compound & space group & theory & result \\
\hline
Ga6NPSb4 & Pmm2 & DFT (r2SCAN) & unit cell volume (Z = 1) 285.1 Å³ \\
AuPSe2 & P1 & r2SCAN+D3(BJ) & unit cell volume (Z = 1) 94.60 Å³ \\
BLaNV & P4/nmm & DFT (PBEsol) & unit cell volume 110.3 Å³; number of atoms in the cell 8; volume per atom 13.79 Å³ \\
CdHg2ZnTe4 & Pmm2 & mBEEF & cell volume 265.6 Å³; number of formula units Z 1; volume per atom 33.20 Å³ \\